Task: estimate the r²SCAN result for NiCo$_{2}$Y (R$\bar{3}$m).
Answer: states at the Fermi level per eV per atom of its element (Y 4d) 0.24, states at the Fermi level per eV per atom of its element (Co 3d) 0.53 and states at the Fermi level per eV per atom of its element (Ni 3d) 0.48

Q: What does r²SCAN give for Ni$_{2}$MgGe (P6$_{3}$/mmc)?
A: The states at the Fermi level per eV per atom of its element (Ni 3d) is 0.61, the states at the Fermi level per eV per atom of its element (Ge 4s) is 0.046 and the states at the Fermi level per eV per atom of its element (Ge 4p) is 0.51.

Task: estimate the r²SCAN result for MoNb$_{6}$ (C2/m).
Answer: states at the Fermi level per eV per atom of its element (Nb 4d) 1.06 and states at the Fermi level per eV per atom of its element (Mo 4d) 0.72

Task: estimate the r²SCAN result for CuPd$_{12}$La$_{4}$ (Im$\bar{3}$m).
Answer: states at the Fermi level per eV per atom of its element (La 5d) 0.26, states at the Fermi level per eV per atom of its element (La 4f) 0.024, states at the Fermi level per eV per atom of its element (Pd 4d) 0.059 and states at the Fermi level per eV per atom of its element (Cu 3d) 0.18

Q: What does r²SCAN give for Mg7Au (Fm-3m)?
A: The states at the Fermi level per eV per atom of its element (Au 5d) is 0.067.

Q: What does r²SCAN give for La$_{6}$Si$_{2}$Sb (Immm)?
A: The states at the Fermi level per eV per atom of its element (La 5d) is 0.87, the states at the Fermi level per eV per atom of its element (La 4f) is 0.082, the states at the Fermi level per eV per atom of its element (Si 3p) is 0.14, the states at the Fermi level per eV per atom of its element (Sb 5s) is 0.008 and the states at the Fermi level per eV per atom of its element (Sb 5p) is 0.081.

Task: estimate the r²SCAN result for UGeSe (I4/mmm).
Answer: states at the Fermi level per eV per atom of its element (U 6d) 0.11, states at the Fermi level per eV per atom of its element (U 5f) 2.10, states at the Fermi level per eV per atom of its element (Ge 4s) 0.032, states at the Fermi level per eV per atom of its element (Ge 4p) 0.22 and states at the Fermi level per eV per atom of its element (Se 4p) 0.12

Q: What does r²SCAN+rVV10 give for ZnYLa₂Te₅ (Cmc2₁, orthorhombic)?
A: The states at the Fermi level per eV per atom of its element (La 5d) is 0.52, the states at the Fermi level per eV per atom of its element (La 4f) is 0.18, the states at the Fermi level per eV per atom of its element (Y 4d) is 0.41, the states at the Fermi level per eV per atom of its element (Zn 3d) is 0.002, the states at the Fermi level per eV per atom of its element (Te 5s) is 0.004 and the states at the Fermi level per eV per atom of its element (Te 5p) is 0.036.

Task: estimate the r²SCAN result for Co$_{4}$MgTb (F$\bar{4}$3m).
Answer: states at the Fermi level per eV per atom of its element (Tb 5d) 0.44 and states at the Fermi level per eV per atom of its element (Co 3d) 1.33

Task: estimate the r²SCAN result for Sc6InAl3 (P21/m).
Answer: states at the Fermi level per eV per atom of its element (Sc 3d) 0.95, states at the Fermi level per eV per atom of its element (In 5s) 0.014, states at the Fermi level per eV per atom of its element (In 5p) 0.19 and states at the Fermi level per eV per atom of its element (Al 3p) 0.23

Q: What does r²SCAN give for Zn$_{2}$NiMgSr (Imm2)?
A: The states at the Fermi level per eV per atom of its element (Sr 4d) is 0.70, the states at the Fermi level per eV per atom of its element (Ni 3d) is 0.50 and the states at the Fermi level per eV per atom of its element (Zn 3d) is 0.008.

Q: What does r²SCAN+rVV10 give for Pd$_{2}$LaSrSb$_{2}$ (P6$_{3}$/mmc)?
A: The states at the Fermi level per eV per atom of its element (Sr 4d) is 0.14, the states at the Fermi level per eV per atom of its element (La 5d) is 0.27, the states at the Fermi level per eV per atom of its element (La 4f) is 0.047, the states at the Fermi level per eV per atom of its element (Pd 4d) is 0.21, the states at the Fermi level per eV per atom of its element (Sb 5s) is 0.011 and the states at the Fermi level per eV per atom of its element (Sb 5p) is 0.34.

Q: What does r²SCAN give for Ag6In3Ga2 (P-1)?
A: The states at the Fermi level per eV per atom of its element (Ag 4d) is 0.045, the states at the Fermi level per eV per atom of its element (In 5s) is 0.11, the states at the Fermi level per eV per atom of its element (In 5p) is 0.36, the states at the Fermi level per eV per atom of its element (Ga 4s) is 0.079 and the states at the Fermi level per eV per atom of its element (Ga 4p) is 0.32.

Q: What does r²SCAN give for La3RhSi3 (C2/m)?
A: The states at the Fermi level per eV per atom of its element (La 5d) is 0.80, the states at the Fermi level per eV per atom of its element (La 4f) is 0.082, the states at the Fermi level per eV per atom of its element (Rh 4d) is 0.56 and the states at the Fermi level per eV per atom of its element (Si 3p) is 0.37.

Q: What does r²SCAN+rVV10 give for Ca$_{4}$SbAs$_{2}$ (I$\bar{4}$2d)?
A: The states at the Fermi level per eV per atom of its element (Ca 3d) is 0.28, the states at the Fermi level per eV per atom of its element (Sb 5s) is 0.007, the states at the Fermi level per eV per atom of its element (Sb 5p) is 1.50, the states at the Fermi level per eV per atom of its element (As 4s) is 0.006 and the states at the Fermi level per eV per atom of its element (As 4p) is 1.07.

Q: What does r²SCAN+rVV10 give for GaLaBa (P4/nmm)?
A: The states at the Fermi level per eV per atom of its element (Ba 5d) is 0.65, the states at the Fermi level per eV per atom of its element (La 5d) is 0.83, the states at the Fermi level per eV per atom of its element (La 4f) is 0.11, the states at the Fermi level per eV per atom of its element (Ga 4s) is 0.024 and the states at the Fermi level per eV per atom of its element (Ga 4p) is 0.56.

Task: estimate the r²SCAN result for FeMo$_{5}$Ta$_{6}$ (Immm).
Answer: states at the Fermi level per eV per atom of its element (Ta 5d) 0.32, states at the Fermi level per eV per atom of its element (Mo 4d) 0.57 and states at the Fermi level per eV per atom of its element (Fe 3d) 0.83

Q: What does r²SCAN give for Al$_{6}$V$_{2}$Hf$_{3}$ (Pmmn)?
A: The states at the Fermi level per eV per atom of its element (Hf 5d) is 0.72, the states at the Fermi level per eV per atom of its element (V 3d) is 0.83 and the states at the Fermi level per eV per atom of its element (Al 3p) is 0.17.

Q: What does r²SCAN give for Cu$_{3}$Ca$_{2}$SrBaTlO$_{9}$ (Pm)?
A: The states at the Fermi level per eV per atom of its element (Tl 6s) is 0.008, the states at the Fermi level per eV per atom of its element (Tl 6p) is 0.009, the states at the Fermi level per eV per atom of its element (Ba 5d) is 0.004, the states at the Fermi level per eV per atom of its element (Sr 4d) is 0.007, the states at the Fermi level per eV per atom of its element (Ca 3d) is 0.004 and the states at the Fermi level per eV per atom of its element (Cu 3d) is 0.38.

Q: What does r²SCAN give for BiBa$_{3}$Sb$_{2}$O$_{9}$ (P$\bar{3}$m1)?
A: The states at the Fermi level per eV per atom of its element (Ba 5d) is 0.009, the states at the Fermi level per eV per atom of its element (Bi 6s) is 0.073, the states at the Fermi level per eV per atom of its element (Bi 6p) is 0.26, the states at the Fermi level per eV per atom of its element (Sb 5s) is 0.43, the states at the Fermi level per eV per atom of its element (Sb 5p) is 0.12 and the states at the Fermi level per eV per atom of its element (O 2p) is 0.12.

Q: What does r²SCAN give for Cu5In2S7 (C2)?
A: The states at the Fermi level per eV per atom of its element (Cu 3d) is 0.70, the states at the Fermi level per eV per atom of its element (In 5s) is 0.015, the states at the Fermi level per eV per atom of its element (In 5p) is 0.054 and the states at the Fermi level per eV per atom of its element (S 3p) is 0.60.

Task: estimate the r²SCAN result for Zn$_{6}$Au$_{5}$Pd (Immm).
Answer: states at the Fermi level per eV per atom of its element (Pd 4d) 0.17, states at the Fermi level per eV per atom of its element (Au 5d) 0.057 and states at the Fermi level per eV per atom of its element (Zn 3d) 0.005

Task: estimate the r²SCAN result for HfTiN (C2/m).
Answer: states at the Fermi level per eV per atom of its element (Hf 5d) 0.83, states at the Fermi level per eV per atom of its element (Ti 3d) 1.15 and states at the Fermi level per eV per atom of its element (N 2p) 0.092

Task: estimate the r²SCAN result for Zr7Ru3 (P63mc).
Answer: states at the Fermi level per eV per atom of its element (Zr 4d) 1.02 and states at the Fermi level per eV per atom of its element (Ru 4d) 0.38

Q: What does r²SCAN give for AgRh$_{2}$Sc$_{6}$ (Immm)?
A: The states at the Fermi level per eV per atom of its element (Sc 3d) is 1.15, the states at the Fermi level per eV per atom of its element (Rh 4d) is 0.22 and the states at the Fermi level per eV per atom of its element (Ag 4d) is 0.089.

Task: estimate the r²SCAN result for Sn$_{4}$Pt$_{3}$RhCa$_{2}$ (P$\bar{4}$m2).
Answer: states at the Fermi level per eV per atom of its element (Ca 3d) 0.32, states at the Fermi level per eV per atom of its element (Rh 4d) 0.94, states at the Fermi level per eV per atom of its element (Pt 5d) 0.27, states at the Fermi level per eV per atom of its element (Sn 5s) 0.033 and states at the Fermi level per eV per atom of its element (Sn 5p) 0.40

Task: estimate the r²SCAN result for L10 CoNi (P4/mmm).
Answer: states at the Fermi level per eV per atom of its element (Co 3d) 0.65 and states at the Fermi level per eV per atom of its element (Ni 3d) 0.41

Task: estimate the r²SCAN result for Co$_{4}$ZrY (F$\bar{4}$3m).
Answer: states at the Fermi level per eV per atom of its element (Y 4d) 0.38, states at the Fermi level per eV per atom of its element (Zr 4d) 0.46 and states at the Fermi level per eV per atom of its element (Co 3d) 0.60

Task: estimate the r²SCAN result for NbSc$_{3}$O (Pm$\bar{3}$m).
Answer: states at the Fermi level per eV per atom of its element (Sc 3d) 0.67, states at the Fermi level per eV per atom of its element (Nb 4d) 1.68 and states at the Fermi level per eV per atom of its element (O 2p) 0.029

Q: What does r²SCAN give for YNiAl4Ge2 (R-3m)?
A: The states at the Fermi level per eV per atom of its element (Y 4d) is 0.13, the states at the Fermi level per eV per atom of its element (Ni 3d) is 0.13, the states at the Fermi level per eV per atom of its element (Al 3p) is 0.12, the states at the Fermi level per eV per atom of its element (Ge 4s) is 0.005 and the states at the Fermi level per eV per atom of its element (Ge 4p) is 0.15.

Q: What does r²SCAN give for Ga$_{5}$NiCo$_{4}$ (P4/mmm)?
A: The states at the Fermi level per eV per atom of its element (Co 3d) is 0.48, the states at the Fermi level per eV per atom of its element (Ni 3d) is 0.45, the states at the Fermi level per eV per atom of its element (Ga 4s) is 0.018 and the states at the Fermi level per eV per atom of its element (Ga 4p) is 0.13.

Q: What does r²SCAN give for Mo$_{3}$Nb (P4/mmm)?
A: The states at the Fermi level per eV per atom of its element (Nb 4d) is 0.27 and the states at the Fermi level per eV per atom of its element (Mo 4d) is 0.41.